According to PBEsol+DMFT, RhAg2Cu2Al5 (Cm) has an electronic heat capacity coefficient γ of 6.55 mJ/(mol K²).
At the PBEsol level, InY (#166) shows a mean linear thermal expansion coefficient at 300 K of 14.77 10⁻⁶/K, a mean Grüneisen parameter at 300 K of 1.760, a heat capacity at constant pressure at 300 K of 50.50 J/(mol K) and an entropy at 298.15 K of 88.24 J/(mol K).
At the r²SCAN+rVV10 level, BiCa4AsN (#63) shows an energy above hull of 102 meV/atom, a cohesive energy of 3.92 eV/atom, a states at Fermi level of 0.43 per eV per atom, an unenhanced Sommerfeld coefficient of 7.07 mJ/(mol K²), a density of 4.37 g/cm³ and a formation energy with spin-orbit coupling of -1.170 eV/atom.
At the r²SCAN+rVV10 level, SnAg2SrSeS3 (#1) shows a vibrational entropy (50 K) of 60.8 J/(mol K), a vibrational entropy (100 K) of 140.0 J/(mol K), a vibrational entropy (200 K) of 250.4 J/(mol K), a vibrational entropy (298 K) of 323.2 J/(mol K), a vibrational entropy (600 K) of 458.4 J/(mol K) and a vibrational entropy (1000 K) of 559.2 J/(mol K).
At the r²SCAN+rVV10 level, Ca2BiF (P21/c) shows a vibrational entropy (50 K) of 20.8 J/(mol K), a vibrational entropy (100 K) of 54.4 J/(mol K), a vibrational entropy (200 K) of 106.4 J/(mol K), a vibrational entropy (298 K) of 142.0 J/(mol K), a vibrational entropy (600 K) of 209.2 J/(mol K) and a vibrational entropy (1000 K) of 259.6 J/(mol K).
According to r²SCAN, harmonic, at constant volume, NaLi4F5 (R-3m) has a harmonic heat capacity at 298 K by r2SCAN of 206 J/(mol K).
At the PET-OMat, harmonic, at constant volume, on a structure that the potential relaxed and DFT didn't level, SrZnNiO3 (Pmmm) shows a harmonic heat capacity at 298 K by a learned potential of 129.0 J/(mol K).
According to r2SCAN, SnCo2Zr6 (#71) has an energy above hull of 116 meV/atom, a cohesive energy of 5.42 eV/atom, a states at Fermi level of 0.99 per eV per atom, an unenhanced Sommerfeld coefficient of 21.06 mJ/(mol K²), a density of 7.08 g/cm³ and a formation energy with spin-orbit coupling of -0.215 eV/atom.
At the PBEsol+DMFT level, BiTi4Hf4AsSb2 (#38) shows an electronic heat capacity coefficient γ of 19.37 mJ/(mol K²).
According to r2SCAN, Al16Pt9Ba2 (#71) has an energy above hull of 8 meV/atom, a cohesive energy of 5.15 eV/atom, a states at Fermi level of 0.36 per eV per atom, an unenhanced Sommerfeld coefficient of 22.7 mJ/(mol K²), a density of 8.67 g/cm³ and a formation energy with spin-orbit coupling of -0.968 eV/atom.
According to r2SCAN, MgAgAsO4 (#82) has a vibrational entropy (50 K) of 23.8 J/(mol K), a vibrational entropy (100 K) of 58.8 J/(mol K), a vibrational entropy (200 K) of 118.3 J/(mol K), a vibrational entropy (298 K) of 165.9 J/(mol K), a vibrational entropy (600 K) of 268.8 J/(mol K) and a vibrational entropy (1000 K) of 352.8 J/(mol K).
According to a learned potential, harmonic, at constant volume, without any electrons' part, on a structure that the potential relaxed and DFT didn't, Pd3Se2 (R32) has a harmonic heat capacity at 298 K by a learned potential of 119.0 J/(mol K).
According to r2SCAN, SnLiK (#139) has an energy above hull of 10 meV/atom, a cohesive energy of 2.24 eV/atom, a states at Fermi level of 0.22 per eV per atom, an unenhanced Sommerfeld coefficient of 1.59 mJ/(mol K²), a density of 2.78 g/cm³ and a formation energy with spin-orbit coupling of -0.351 eV/atom.
At the r2SCAN level, SnZn2Pt5 (#55) shows an energy above hull of 18 meV/atom, a cohesive energy of 4.82 eV/atom, a states at Fermi level of 0.18 per eV per atom, an unenhanced Sommerfeld coefficient of 3.36 mJ/(mol K²), a density of 16.48 g/cm³ and a formation energy with spin-orbit coupling of -0.456 eV/atom.
According to PBEsol+DMFT, Ga2Ti6C (#225) has an electronic heat capacity coefficient γ of 71.091 mJ/(mol K²).
At the PBEsol+DMFT level, NiPt2Hf (#139) shows an electronic heat capacity coefficient γ of 6.232 mJ/(mol K²).
At the r2SCAN level, CaAg6Ga2 (P4/mmm) shows an energy above hull of 33 meV/atom, a cohesive energy of 2.94 eV/atom, a states at Fermi level of 0.33 per eV per atom, an unenhanced Sommerfeld coefficient of 6.93 mJ/(mol K²) and a density of 8.05 g/cm³.
According to r2SCAN, BiZn2Ca5 (#140) has an energy above hull of 17 meV/atom, a cohesive energy of 2.41 eV/atom, a states at Fermi level of 0.69 per eV per atom, an unenhanced Sommerfeld coefficient of 12.96 mJ/(mol K²), a density of 3.72 g/cm³ and a formation energy with spin-orbit coupling of -0.450 eV/atom.
At the PBEsol+DMFT level, CuFe2Zr3 (#123) shows an electronic heat capacity coefficient γ of 12.744 mJ/(mol K²).
According to r2SCAN, AgNi4La2Sb3 (#115) has an energy above hull of 24 meV/atom, a cohesive energy of 4.35 eV/atom, a states at Fermi level of 0.44 per eV per atom, an unenhanced Sommerfeld coefficient of 10.5 mJ/(mol K²), a density of 8.29 g/cm³ and a formation energy with spin-orbit coupling of -0.652 eV/atom.
According to PBEsol+DMFT, ZnNiZrSi2 (#119) has an electronic heat capacity coefficient γ of 3.140 mJ/(mol K²).
According to r2SCAN, Al7Mg2 (#162) has an energy above hull of 38 meV/atom, a cohesive energy of 3.14 eV/atom, a states at Fermi level of 0.38 per eV per atom, an unenhanced Sommerfeld coefficient of 8.10 mJ/(mol K²) and a density of 2.54 g/cm³.
At the r2SCAN level, rhombohedral calcium monouranate (CaUO4) shows a vibrational entropy (50 K) of 6.0 J/(mol K), a vibrational entropy (100 K) of 26.4 J/(mol K), a vibrational entropy (200 K) of 75.0 J/(mol K), a vibrational entropy (298 K) of 117.0 J/(mol K), a vibrational entropy (600 K) of 208.8 J/(mol K) and a vibrational entropy (1000 K) of 282.0 J/(mol K). Experiment gives CaUO4 (R-3m) a standard entropy of 121.1 J/(mol K) (298.15 K).
According to PBEsol+DMFT, Pt2NbS3Se3 (#156) has an electronic heat capacity coefficient γ of 7.101 mJ/(mol K²).